According to r²SCAN+U shifted to the HSE06 gap, KBe3NiF9 (P-6c2) has an onset of direct absorption at 1 per μm of 7.21 eV, a calculated onset above band gap of 0.40 eV, an onset of direct absorption at 10 per μm of 8.71 eV, a direct absorption at 589 nm of 0.00 per μm and an efficiency of an ideal solar cell 0.5 μm thick by direct absorption of 0.0 %. At the HSE06 + SOC level, electrons in CaO2 (Pna21) shows a Seebeck coefficient at 600 K (doping 1e+18 per cm³) of -818 μV/K, a Seebeck coefficient at 600 K (doping 1e+19 per cm³) of -620 μV/K, a Seebeck coefficient at 600 K (doping 1e+20 per cm³) of -422 μV/K and a Seebeck coefficient at 600 K (doping 1e+21 per cm³) of -227 μV/K. At the r²SCAN level, SmNiC2 (Amm2) (remark: metallic, and in good metals electrons carry most of the heat) shows an electronic thermal conductivity by Wiedemann Franz at 300 K of 11 W/(m K), a bulk over shear modulus of 1.62, a longitudinal sound speed of 6.21 km/s, a transverse sound speed of 3.61 km/s, a mean sound speed of 4.01 km/s, a Debye temperature of 511 K and a minimum lattice thermal conductivity of 1.4 W/(m K). According to HSE06 + SOC, holes in MgS (R3m) has a Seebeck coefficient at 900 K (doping 1e+18 per cm³) of 796 μV/K, a Seebeck coefficient at 900 K (doping 1e+19 per cm³) of 598 μV/K, a Seebeck coefficient at 900 K (doping 1e+20 per cm³) of 403 μV/K and a Seebeck coefficient at 900 K (doping 1e+21 per cm³) of 227 μV/K. According to r²SCAN, Y2Rh5Zn2Ga (P4/mbm) has a plasma frequency of 3.92 eV, a rms Fermi velocity of 4.19 ×10⁵ m/s, a resistivity times mean free path of 14.4 ×10⁻¹⁶ Ω m², a lowest plasma frequency of 3.12 eV, a highest plasma frequency of 5.15 eV and a resistivity times mean free path along best axis of 8.21 ×10⁻¹⁶ Ω m². At the r²SCAN+rVV10 level, FrK2Ag3P2 (R-3m) shows a formation energy of -0.40 eV per atom. According to r²SCAN, HfPd6Au5 (Cmmm) has a field gradient's asymmetry (Hf) of 0.65, a quadrupole coupling size (Hf) of 152 MHz and a highest NQR line (Hf) of 31.2 MHz. According to HSE06, on r²SCAN's cells, Sr2ZnN2 (I4/mmm) has a HSE06 gap's slope with pressure of 21.4 meV per GPa and a slope of the HSE06 band gap with the logarithm of the volume of -1.53 eV. According to r²SCAN+U, SrCa7Mn6Ti2O23 (P1) (remark: metallic, and in good metals electrons carry most of the heat) has a bulk over shear modulus of 2.00, a longitudinal sound speed of 7.96 km/s, a transverse sound speed of 4.36 km/s, a mean sound speed of 4.86 km/s, a Debye temperature of 649 K and a minimum lattice thermal conductivity of 1.9 W/(m K). According to r²SCAN+U shifted to the HSE06 gap, olivine MgCoSiO4 has a refractive index at 589 nm (along a) of 1.73, a refractive index at 589 nm (along b) of 1.75 and a refractive index at 589 nm (along c) of 1.74. According to r²SCAN, La2Mg2In (C2/m) has a shear modulus of 22.2 GPa, a Young's modulus of 55.1 GPa, a Poisson ratio of 0.24, a density of 5.10 g/cm³, a hydrostatic bulk modulus of 33.7 GPa and a universal anisotropy index of 1.1. According to r²SCAN+rVV10, Ba2ThS4 (Pbam) has an electron effective mass of 0.73 electron masses. At the r²SCAN level, Ge2Sn4SiC (Amm2) (+1.6% uniaxial strain along [100]) shows a volume of 25.3 Å³ per atom. According to r²SCAN, BaNiScS3 (Cmcm) has a mean Bader basin volume (Ba) of 25.2 Å³, a mean Bader basin volume (Ni) of 12.4 Å³, a mean Bader basin volume (Sc) of 10.2 Å³ and a mean Bader basin volume (S) of 26.3 Å³. At the r²SCAN+rVV10 level, TlHgI (P4/nmm) shows a calculated least direct gap of 1.57 eV and a calculated band gap with spin-orbit coupling of 0.41 eV. According to r²SCAN+rVV10, (Ta2O5)0.75(La2O3)0.25 glass (remark: a learned potential made the glass; this method failed its lab check; its conductivities tend to be low) has a Allen-Feldman thermal conductivity (100 K) of 0.365 W/(m K), a Allen-Feldman thermal conductivity (150 K) of 0.487 W/(m K), a Allen-Feldman thermal conductivity (200 K) of 0.577 W/(m K), a Allen-Feldman thermal conductivity (250 K) of 0.642 W/(m K), a Allen-Feldman thermal conductivity (400 K) of 0.750 W/(m K) and a Allen-Feldman thermal conductivity (500 K) of 0.785 W/(m K). At the r²SCAN + SOC level, holes in InNb3O9 (P21) (remark: The holes are so heavy that they may hop rather than move in bands, which the calculation assumes) shows a Seebeck coefficient at 900 K (doping 1e+18 per cm³) of 870 μV/K, a Seebeck coefficient at 900 K (doping 1e+19 per cm³) of 672 μV/K, a Seebeck coefficient at 900 K (doping 1e+20 per cm³) of 473 μV/K and a Seebeck coefficient at 900 K (doping 1e+21 per cm³) of 276 μV/K. At the r²SCAN level, YBiO3 (C2/c) shows a vibrational free energy (50 K) of 52 meV/atom, a vibrational free energy (100 K) of 49 meV/atom, a vibrational free energy (200 K) of 35 meV/atom, a vibrational free energy (298 K) of 13 meV/atom, a vibrational free energy (600 K) of -94 meV/atom and a vibrational free energy (1000 K) of -293 meV/atom. At the r²SCAN+rVV10 level, NaCaB5O6(OH)6·5H2O (P-1) shows an electron effective mass of 0.62 electron masses. At the r²SCAN level, Cs2LiYF6 (Fm-3m) shows a calculated band gap of 8.52 eV. At the r²SCAN+rVV10 level, SrLaY2Se4 (P2/m) shows a permittivity at 633 nm (ε1) of -1.9 and a permittivity at 633 nm (ε2) of 2.5. At the r²SCAN+rVV10 level, ordered CoSe0.5S0.5 (P2) shows a mean Bader basin volume (Co) of 11.5 Å³, a mean Bader basin volume (Se) of 25.0 Å³ and a mean Bader basin volume (S) of 22.0 Å³. At the r²SCAN level, Ga2SeO6 (P42/mnm) shows an electrons per atom (filled shells, O 2p) of 4.8 and a band centre from the valence band top (filled shells, O 2p) of -3.17 eV. According to r²SCAN+rVV10, TlHoGeBr6 (P312) has a formation energy of -1.33 eV per atom. According to HSE, O on F's site in C8H4F3N (P21/c) (site 4e at 0.44 0.51 0.36) has a transition level above valence band (+1/0) of 0.31 eV, a transition level below conduction band (+1/0) of 4.46 eV, a transition level above valence band (0/-1) of 1.95 eV and a transition level below conduction band (0/-1) of 2.82 eV. According to r²SCAN+rVV10, amorphous Ge32Sb16Se31Te21 (remark: a learned potential made the glass; this method failed its lab check; its conductivities tend to be low) has a Allen-Feldman thermal conductivity (100 K) of 0.156 W/(m K), a Allen-Feldman thermal conductivity (150 K) of 0.164 W/(m K), a Allen-Feldman thermal conductivity (200 K) of 0.168 W/(m K), a Allen-Feldman thermal conductivity (250 K) of 0.169 W/(m K), a Allen-Feldman thermal conductivity (400 K) of 0.171 W/(m K) and a Allen-Feldman thermal conductivity (500 K) of 0.171 W/(m K). At the DD-RSH-CAM level, Li on Mg's site in Ca4MgSi2N6 (Fddd) (remark: further charges may be stable) shows a transition level above valence band (0/-1) of 0.82 eV and a transition level below conduction band (0/-1) of 3.42 eV. According to r²SCAN, TaNb2N3 (P6_3/mmc) has a formation energy of -1.29 eV per atom. According to r²SCAN, neutral Va_{Y} in Y3Ir2Ge3 (Cmcm) (site 8f at 0 0.41 0.11, Y-rich) has a formation energy of 3.96 eV. According to r²SCAN+rVV10 shifted to the HSE06 gap, Sr(H2S)(SH)2 (Pmc2_1) has a refractive index at long wavelengths of 1.91, an electronic permittivity of 3.63, a refractive index at 589 nm of 1.95, a birefringence at long wavelengths of 0.126, a birefringence at 589 nm of 0.142 and a Abbe number of 26. According to r²SCAN+rVV10, a neutral Zn vacancy in Zn2Sn2As3P (C2) (Zn-rich) has a unrelaxed formation energy of 2.95 eV and a change of net moment of 0.0 μB. According to r²SCAN, Sc3Rh2Ge4 (C2/m) has a formation energy of -0.86 eV per atom.